1. ZnSnPbSe3 in I4mm: HSE06 unit-cell volume (Z = 2) 316.0 Å³
2. MnS5F in P1: r2SCAN+rVV10 unit cell volume 143.7 Å³, number of atoms in the cell 7
3. iridarsenite (IrAs2): PBE0 unit cell volume 208.2 Å³, number of formula units Z 4, volume per atom 17.35 Å³
4. Ni7Co in Fm-3m: MEAM (force field) cell volume V (Z = 4) 350.5 Å³
5. Al10Ir7Co2 in R-3m: r²SCAN unit-cell volume (hexagonal axes) 766.1 Å³, number of atoms in the cell 57
6. MnGe2 in I4/mcm: CHGNet 0.3.0 (machine-learned potential) cell volume (Z = 4) 174.0 Å³
7. Hg3Cd2Se2Te3 in Cm: revPBE cell volume 683.8 Å³, number of formula units Z 2, volume per atom 34.19 Å³
8. MgBa5 in P4/mmm: PET-MAD-S 1.6 (machine-learned potential) cell volume V (6 atoms) 344.3 Å³